DFT results

With HSE06, we obtain for KNa2P9 (space group P1) a unit cell volume of 632.4 Å³ and a number of formula units Z of 2.
With PET-OMat-S (machine-learned potential), we obtain for PtCo8 (space group I4/mmm) a cell volume V of 206.4 Å³, a number of atoms in the cell of 18 and a volume per atom of 11.47 Å³.